Calculated properties

Formula; Symmetry; Functional; Result
Zr4Ir4FeCoNi2Al4; I-42m; WC; volume of the conventional unit cell (Z = 2) 475.4 Å³
ordered Mg0.75Cd0.25; P63/mmc, #194; HSEsol; "volume of the conventional unit cell 170.6 Å³; number of atoms in the cell 8"
La4TeSe3At4; Cm, #8; HSE06+D3(BJ); "volume of the conventional unit cell 902.6 Å³; number of formula units Z 2"
spinel cadmium thioaluminate; -; r²SCAN; volume of the conventional unit cell (Z = 8) 1093 Å³
CrB-type yttrium monosilicide; Cmcm, #63; GGA-PBEsol; "volume of the conventional unit cell 168.6 Å³; number of formula units Z 4"
Nb6GeSb; Pm-3, #200; GGA-PBEsol; "volume of the conventional unit cell 138.6 Å³; number of formula units Z 1"
CuBiO2; P63/mmc; HSE; "volume of the conventional unit cell 137.6 Å³; number of atoms in the cell 8"
Ir2PdGe; P4/mbm; r²SCAN; "volume of the conventional unit cell 116.1 Å³; number of atoms in the cell 8"